Computed values

DFT (PBEsol) predicts that Ba$_{3}$SrF$_{8}$ in Pm$\bar{3}$m has a hole mass (harmonic mean over directions) of 3.145 m_e, a shear modulus (Hill average) of 27.67 GPa, a Young's modulus (Hill average) of 72.70 GPa, a highest zone-centre vibration of the computed cell of 330.3 cm⁻¹, an energy of mixing from BaF2 and SrF2 in the Fm-3m structure of 9.416 meV/atom and a Poisson's ratio (Hill average) of 0.314.

DFT (PBE) predicts that Sn$_{3}$HfTi$_{2}$O$_{9}$ in P4mm has a hole mass (harmonic mean over directions) of 0.561 m_e.

DFT-LDA predicts that Li$_{2}$InGaTe$_{4}$ in I$\bar{4}$ has a hole mass (harmonic mean over directions) of 0.351 m_e, a shear modulus (Hill average) of 12.15 GPa, a Young's modulus (Hill average) of 32.22 GPa, a highest zone-centre vibration of the computed cell of 354.7 cm⁻¹, an energy of mixing from LiGaTe2 and LiInTe2 in the I-42d structure of 1.061 meV/atom and a Poisson's ratio (Hill average) of 0.326.

DFT (PBEsol) gives half-Heusler TiPdGe a hole mass (harmonic mean over directions) of 0.836 m_e, a shear modulus (Hill average) of 54.69 GPa, a Young's modulus (Hill average) of 146.2 GPa, an elastic constant C11 of 193.4 GPa and an elastic constant C12 of 127.6 GPa.

PW91 gives Pb$_{2}$TiSnO$_{6}$ in P4/mmm a hole mass (harmonic mean over directions) of 0.479 m_e.

DFT (PBEsol) gives cristobalite-like GeSe$_{2}$ in I$\bar{4}$2d a hole mass (harmonic mean over directions) of 0.382 m_e, a shear modulus (Hill average) of 11.18 GPa, a Young's modulus (Hill average) of 27.84 GPa, an elastic constant C11 of 34.85 GPa and an elastic constant C12 of -0.80 GPa. When GeSe2 (amorphous) is measured, the shear modulus is 11 GPa and the Young's modulus is 27.5 GPa.

DFT (PBEsol) predicts that defect chalcopyrite CdIn$_{2}$Se$_{4}$ in I$\bar{4}$ has a hole mass (harmonic mean over directions) of 0.216 m_e.

DFT (PBEsol) predicts that zinc-blende ZnSe in F-43m has a hole mass (harmonic mean over directions) of 0.217 m_e, a shear modulus (Hill average) of 28.72 GPa, a Young's modulus (Hill average) of 75.18 GPa, an elastic constant C11 of 89.27 GPa and an elastic constant C12 of 53.72 GPa. In experiments on ZnSe (F-43m), the hole mass is 0.6 m_e (density-of-states), the shear modulus is 29 GPa (polycrystal, 298 K), the Young's modulus is 69 GPa, the C11 is 82.6 GPa (298 K) and the C12 is 48.8 GPa (cubic, 293 K).

DFT (PBEsol) gives rutile SnO2 in P42/mnm (+1.5% biaxial strain in the (001) plane, other dimensions held) a hole mass (harmonic mean over directions) of 1.462 m_e, an energy relative to the unstrained cell of 5.972 meV/atom and a mean in-plane stress, positive in tension of 5.275 GPa.

WC predicts that Bi2Te3 in R-3m (-1.5% biaxial strain in the (0001) plane) (remark: doubtful: the gap is so narrow that the bands may be inverted) has a hole mass (harmonic mean over directions) of 0.058 m_e. As measured, unstrained Bi2Te3 (R-3m) has a hole mass of 0.2 m_e (300 K).

DFT-LDA predicts that rhombohedral YOF in R$\bar{3}$m has a hole mass (harmonic mean over directions) of 2.646 m_e.

DFT (PBEsol) predicts that calcite CaCO$_{3}$ has a hole mass (harmonic mean over directions) of 2.452 m_e, a shear modulus (Hill average) of 32.59 GPa, a Young's modulus (Hill average) of 86.24 GPa, an elastic constant C11 of 156.8 GPa, an elastic constant C12 of 64.80 GPa and an elastic constant C13 of 59.79 GPa. Measurements on it find a shear modulus of 32.8 GPa (calcite, aggregate average from elastic constants), a Young's modulus of 88.3 GPa (polycrystal, pressed powder compact, 8 um particles, extrapolated to zero porosity, beam bending), a C11 of 144 GPa (calcite), a C12 of 55.78 GPa (calcite, single crystal, 300 K) and a C13 of 53.4 GPa (calcite, single crystal, 298 K).

DFT (PBE) gives GeSi$_{5}$C$_{6}$ in P3m1 (at 6 GPa) a hole mass (harmonic mean over directions) of 0.615 m_e.

DFT (PBEsol) predicts that Y$_{3}$Al$_{5}$N$_{8}$ in Cm has a hole mass (harmonic mean over directions) of 1.937 m_e.

DFT-LDA predicts that ScGe$_{2}$SbTe$_{5}$ in P3m1 (-1.5% biaxial strain in the (0001) plane) has a hole mass (harmonic mean over directions) of 0.143 m_e.

DFT (PBEsol) predicts that YGaN$_{2}$ in P3m1 (-1% biaxial strain in the (0001) plane) (remark: doubtful) has a hole mass (harmonic mean over directions) of 3.169 m_e.